formula & symmetry & functional & remark & result \\
\hline
tetragonal ZrO2 & - & DFT (PBE) & doubtful & unit cell volume (6 atoms) 68.66 Å³; volume per atom 11.44 Å³ \\
B2 TiRu & Pm-3m & r2SCAN meta-GGA & - & unit cell volume (2 atoms) 28.84 Å³ \\
PtSi & No. 221 & DFT (PBEsol) & - & unit cell volume (Z = 1) 28.25 Å³ \\
SiP2O7 & No. 14 & r2SCAN meta-GGA & - & unit cell volume 188.4 Å³; number of formula units Z 2 \\
Ba3Tb2P4S16 & Pbcn & PBE+D3 & - & unit cell volume 2430 Å³; number of formula units Z 4 \\
K2ZnTe2 & No. 72 & HSE06 hybrid DFT & - & unit cell volume (20 atoms) 724.2 Å³; volume per atom 36.21 Å³ \\
HgBe4Se2Te3 & No. 160 & DFT (PBEsol) & - & unit cell volume (hexagonal axes, Z = 3) 665.9 Å³; volume per atom 22.20 Å³ \\
Ti5Mo4 & No. 164 & HSE03 & - & unit cell volume (Z = 1) 143.9 Å³ \\
SnHf3O8 & No. 71 & SevenNet-l3i5 (machine-learned potential) & - & unit cell volume (24 atoms) 305.1 Å³; volume per atom 12.71 Å³ \\
CaScH5 & C2/c & r2SCAN meta-GGA & - & unit cell volume 280.0 Å³; number of atoms in the cell 28; volume per atom 10.00 Å³ \\
CsAu3Se2 & No. 164 & r2SCAN meta-GGA & - & unit cell volume (6 atoms) 189.1 Å³ \\
PtSeTe & No. 156 & DFT (PBEsol) & - & unit cell volume (Z = 1) 65.37 Å³ \\